First-principles data

[r²SCAN+rVV10] Cs3Sr2Cl7 in I4/mmm: nearest neighbours (Sr–Cl) = 2.80 Å, nearest neighbours (Cs–Cl) = 3.36 Å
[DFT (r2SCAN)] ScFe2Si2 in I4/mmm: elastic constant (C11) = 170 GPa, elastic constant (C12) = 128 GPa, elastic constant (C13) = 85.8 GPa, elastic constant (C33) = 271 GPa, elastic constant (C44) = 78.2 GPa, elastic constant (C66) = 104 GPa
[r²SCAN+rVV10] orthorhombic Ba2ZnSb2(010)/tetragonal HfO2(001) junction: work of separation = 0.93 J/m², shortest distance across = 2.75 Å, interface dipole = -1.62 eV
[DFT (r2SCAN)] Th2AuSi3 in P-6m2: plasma frequency = 4.11 eV, rms Fermi velocity = 6.14 ×10⁵ m/s, resistivity times mean free path = 19.2 ×10⁻¹⁶ Ω m², lowest plasma frequency = 2.36 eV, highest plasma frequency = 4.75 eV, resistivity times mean free path along best axis = 15.0 ×10⁻¹⁶ Ω m²
[DFT-PBEsol] CdSn3Se2Te2 in R3m: formation energy = -0.36 eV per atom
[DFT-PBEsol] Pd12Zn3Bi in P4/mmm, point defect Bi_{Pd}^{0} (site 3 of 5), supercell size: 32 atoms, reference: pure elements: formation energy = -0.04 eV
[DFT (r2SCAN)] YAuIn2 in I4/mmm: mean Bader charge (Y) = 1.63 e, mean Bader charge (Au) = -1.13 e, mean Bader charge (In) = -0.25 e
[DFT (r2SCAN)] LiSc2O3 in Cmmm: bulk modulus = 175 GPa
[DFT (r2SCAN)] NbMoB in Cmcm: plasma frequency = 4.52 eV, rms Fermi velocity = 5.19 ×10⁵ m/s, resistivity times mean free path = 13.5 ×10⁻¹⁶ Ω m², lowest plasma frequency = 4.37 eV, highest plasma frequency = 4.64 eV, resistivity times mean free path along best axis = 13.1 ×10⁻¹⁶ Ω m²
[r²SCAN+rVV10] Tl2BaCeSe4 in P2/m: nearest neighbours (Ce–Se) = 2.82 Å, nearest neighbours (Ba–Se) = 3.19 Å, nearest neighbours (Tl–Se) = 3.20 Å
[AM05] SrCaO2 in R-3m, -1.5% biaxial strain in the (11-20) plane: energy relative to the unstrained cell = 4.676 meV/atom, mean in-plane stress, positive in tension = -3.333 GPa
[DFT (r2SCAN)] Zn4GaSn in F-43m: formation energy = 0.17 eV per atom